SevenNet-l3i5 (machine-learned potential) gives Au2AgBi3In2 in C222 (remark: doubtful: it relaxed to a cell whose proportions differ from the given one's by over 8%) a softest optical mode frequency at q = 0 (negative if unstable) of -28.40 1/cm.

r2SCAN+rVV10 gives Ge₆SSeTe₄ in P3m1 (-1% (0001) biaxial strain) a softest optical mode frequency at q = 0 (negative if unstable) of 32.67 1/cm.

rVV10 gives ZnIr$_{3}$ in Cmmm a softest optical mode frequency at q = 0 (negative if unstable) of 46.11 1/cm.

HSE12s+SOC gives InLuLiCa in F-43m a softest optical mode frequency at q = 0 (negative if unstable) of 99.71 1/cm.

r²SCAN predicts that ordered Mg$_{0.25}$Cd$_{0.5}$Hg$_{0.25}$S in Pm (uniaxial [001] strain of -1.2%) has a softest optical mode frequency at q = 0 (negative if unstable) of 29.10 1/cm, a one-third of the trace of the high-frequency dielectric tensor of 5.482 and a long-wavelength index of refraction (isotropic average) of 2.341.

GGA-PBEsol predicts that InGeSb in Cm (in the unit cell of InGeBi) has a softest optical mode frequency at q = 0 (negative if unstable) of 36.94 1/cm.

SevenNet-0+D3(BJ) (machine-learned potential) gives SrLa2Te2F4 in I4/mmm a softest optical mode frequency at q = 0 (negative if unstable) of 52.78 1/cm.

r²SCAN gives Ru3Si in Fm-3m (on the lattice of Fe3Si) a softest optical mode frequency at q = 0 (negative if unstable) of 179.3 1/cm.

DFT-LDA predicts that ZrScSi$_{4}$ in F-43m has a softest optical mode frequency at q = 0 (negative if unstable) of 126.0 1/cm.

GGA-PBEsol gives Hf2Zr2As in P-3m1 a softest optical mode frequency at q = 0 (negative if unstable) of 63.30 1/cm.

GGA-PBEsol gives Ga5Al2As4Sb3 in R3m (-1.5% biaxial strain in the (10-10) plane) a softest optical mode frequency at q = 0 (negative if unstable) of 28.98 1/cm.

HSE gives AlZr$_{3}$C in Pm-3m (in the unit cell of Ti$_{3}$AlC) a softest optical mode frequency at q = 0 (negative if unstable) of 209.4 1/cm.